DFT results

Within DFT-r2SCAN, Y2Pd3Ag2 in C2/m is found to have an elastic stiffness constant C46 of -0.1 GPa.

GeSiS3 in P21/c was studied in r2SCAN+rVV10, where its elastic stiffness constant C11 equals 28.0 GPa, its elastic stiffness constant C12 equals 10.8 GPa, its elastic stiffness constant C13 equals 11.4 GPa, its elastic stiffness constant C22 equals 24.0 GPa, its elastic stiffness constant C23 equals 13.4 GPa and its elastic stiffness constant C33 equals 89.3 GPa.

PbO in Pnma, no. 62 was studied in r2SCAN+rVV10, where its elastic stiffness constant C11 equals 35.5 GPa, its elastic stiffness constant C12 equals 14.6 GPa, its elastic stiffness constant C13 equals 12.9 GPa, its elastic stiffness constant C22 equals 109 GPa, its elastic stiffness constant C23 equals 8.8 GPa and its elastic stiffness constant C33 equals 49.1 GPa.

LiMnF4 in P2_1/c, no. 14 was studied in r2SCAN+U, where its elastic stiffness constant C44 equals 53.4 GPa, its elastic stiffness constant C55 equals 32.2 GPa, its elastic stiffness constant C66 equals 40.9 GPa, its elastic stiffness constant C15 equals 7.5 GPa, its elastic stiffness constant C25 equals -12.8 GPa and its elastic stiffness constant C35 equals -4.2 GPa.

LiAuI4 in P2_1/c, no. 14 was studied in r2SCAN+rVV10, where its elastic stiffness constant C44 equals 8.8 GPa, its elastic stiffness constant C55 equals 9.6 GPa, its elastic stiffness constant C66 equals 7.5 GPa, its elastic stiffness constant C15 equals -4.6 GPa, its elastic stiffness constant C25 equals 4.0 GPa and its elastic stiffness constant C35 equals -0.2 GPa.

Within DFT-r2SCAN, TiTaAu4 in P4/mmm, no. 123 is found to have an elastic stiffness constant C11 of 221 GPa, an elastic stiffness constant C12 of 121 GPa, an elastic stiffness constant C13 of 147 GPa, an elastic stiffness constant C33 of 196 GPa, an elastic stiffness constant C44 of 70.9 GPa and an elastic stiffness constant C66 of 42.4 GPa.

TiMnIrAl in I-4m2, no. 119 was studied in DFT-r2SCAN, where its elastic stiffness constant C11 equals 310 GPa, its elastic stiffness constant C12 equals 47.5 GPa, its elastic stiffness constant C13 equals 133 GPa, its elastic stiffness constant C33 equals 231 GPa, its elastic stiffness constant C44 equals 121 GPa and its elastic stiffness constant C66 equals 17.9 GPa.

C13H18N2O7 in P1 was studied in r2SCAN+rVV10, where its elastic stiffness constant C45 equals -0.1 GPa, its elastic stiffness constant C46 equals -3.6 GPa and its elastic stiffness constant C56 equals 0.7 GPa.

Within r2SCAN+U, YMo16O44 in P1 is found to have an elastic stiffness constant C24 of -4.2 GPa, an elastic stiffness constant C25 of -0.5 GPa, an elastic stiffness constant C26 of 0.3 GPa, an elastic stiffness constant C34 of -1.5 GPa, an elastic stiffness constant C35 of 0.5 GPa and an elastic stiffness constant C36 of 0.7 GPa.

Within DFT-r2SCAN, SrSnSiO5 in C2/c is found to have an elastic stiffness constant C46 of 26.5 GPa.

Within DFT-r2SCAN, LaScCu3 in Cmcm, no. 63 is found to have an elastic stiffness constant C44 of 16.1 GPa, an elastic stiffness constant C55 of 29.1 GPa and an elastic stiffness constant C66 of 16.6 GPa.

C18H22N4O4 in P-1, no. 2 was studied in r2SCAN+rVV10, where its elastic stiffness constant C44 equals 15.4 GPa, its elastic stiffness constant C55 equals 13.3 GPa, its elastic stiffness constant C66 equals 31.8 GPa, its elastic stiffness constant C14 equals 11.8 GPa, its elastic stiffness constant C15 equals -5.2 GPa and its elastic stiffness constant C16 equals -18.2 GPa.

Within DFT-r2SCAN, CaP4O11 in P2_1/c, no. 14 is found to have an elastic stiffness constant C11 of 36.0 GPa, an elastic stiffness constant C12 of 13.3 GPa, an elastic stiffness constant C13 of 24.0 GPa, an elastic stiffness constant C22 of 62.8 GPa, an elastic stiffness constant C23 of 21.6 GPa and an elastic stiffness constant C33 of 90.8 GPa.

Within r2SCAN+rVV10, MgSiS3 in P2_1/m, no. 11 is found to have an elastic stiffness constant C44 of 6.5 GPa, an elastic stiffness constant C55 of 7.8 GPa, an elastic stiffness constant C66 of 27.8 GPa, an elastic stiffness constant C15 of -1.9 GPa, an elastic stiffness constant C25 of 3.1 GPa and an elastic stiffness constant C35 of -3.4 GPa.

Within r2SCAN+U+rVV10, C12H20CoN2O12 in P-1, no. 2 is found to have an elastic stiffness constant C44 of 19.6 GPa, an elastic stiffness constant C55 of 4.8 GPa, an elastic stiffness constant C66 of 9.4 GPa, an elastic stiffness constant C14 of -1.6 GPa, an elastic stiffness constant C15 of -0.8 GPa and an elastic stiffness constant C16 of -1.8 GPa.

V6IrAl in Pm-3, no. 200 was studied in DFT-r2SCAN, where its elastic stiffness constant C11 equals 379 GPa, its elastic stiffness constant C12 equals 133 GPa and its elastic stiffness constant C44 equals 85.0 GPa.

Within DFT-r2SCAN, Ca4Cu in C2/m, no. 12 is found to have an elastic stiffness constant C44 of 7.3 GPa, an elastic stiffness constant C55 of 16.7 GPa, an elastic stiffness constant C66 of 3.4 GPa, an elastic stiffness constant C15 of 2.2 GPa, an elastic stiffness constant C25 of 0.9 GPa and an elastic stiffness constant C35 of 0.2 GPa.

Within DFT-r2SCAN, antiferroelectric KCN is found to have an elastic stiffness constant C11 of 27.7 GPa, an elastic stiffness constant C12 of 3.8 GPa, an elastic stiffness constant C13 of 20.2 GPa, an elastic stiffness constant C22 of 35.8 GPa, an elastic stiffness constant C23 of 5.5 GPa and an elastic stiffness constant C33 of 40.0 GPa.

TiPtZn in Cmcm, no. 63 was studied in DFT-r2SCAN, where its elastic stiffness constant C44 equals 21.4 GPa, its elastic stiffness constant C55 equals 81.0 GPa and its elastic stiffness constant C66 equals 81.0 GPa.

YC2 in C2/m, no. 12 was studied in DFT-r2SCAN, where its elastic stiffness constant C44 equals 14.0 GPa, its elastic stiffness constant C55 equals 69.5 GPa, its elastic stiffness constant C66 equals 82.7 GPa, its elastic stiffness constant C15 equals -32.8 GPa, its elastic stiffness constant C25 equals -15.0 GPa and its elastic stiffness constant C35 equals 56.3 GPa.

Sc8CuGa2 in C2/m, no. 12 was studied in DFT-r2SCAN, where its elastic stiffness constant C44 equals 55.7 GPa, its elastic stiffness constant C55 equals 15.9 GPa, its elastic stiffness constant C66 equals 49.7 GPa, its elastic stiffness constant C15 equals -3.4 GPa, its elastic stiffness constant C25 equals 2.5 GPa and its elastic stiffness constant C35 equals -7.0 GPa.

C8H18Si2 in P2_1/c, no. 14 was studied in r2SCAN+rVV10, where its elastic stiffness constant C44 equals 4.5 GPa, its elastic stiffness constant C55 equals 4.7 GPa, its elastic stiffness constant C66 equals 4.9 GPa, its elastic stiffness constant C15 equals 0.4 GPa, its elastic stiffness constant C25 equals -1.3 GPa and its elastic stiffness constant C35 equals -0.2 GPa.

Within DFT-r2SCAN, YAlS3 in Pnma is found to have an elastic stiffness constant C11 of 158 GPa, an elastic stiffness constant C12 of 68.4 GPa, an elastic stiffness constant C13 of 64.3 GPa, an elastic stiffness constant C22 of 137 GPa, an elastic stiffness constant C23 of 59.0 GPa and an elastic stiffness constant C33 of 138 GPa.

Ba2LaAl2As4 in C2/m, no. 12 was studied in r2SCAN+rVV10, where its elastic stiffness constant C44 equals 17.2 GPa, its elastic stiffness constant C55 equals 23.0 GPa, its elastic stiffness constant C66 equals 32.8 GPa, its elastic stiffness constant C15 equals 1.6 GPa, its elastic stiffness constant C25 equals 2.1 GPa and its elastic stiffness constant C35 equals 2.6 GPa.